HSE06 gives interfacial selenium impurity on silicon lattice sites, NiSi(101) on Si(111) (1.95×10¹⁴ per cm²) (remark: an idealized interface; the same calculation in r2SCAN failed its lab check) a segregation energy (from the interior of Si) of -2.80 eV, a segregation energy (from the interior of NiSi) of -2.41 eV, a partition energy (inside NiSi less inside Si) of -0.39 eV and a shift of the electron barrier (doped less clean) of -0.10 eV.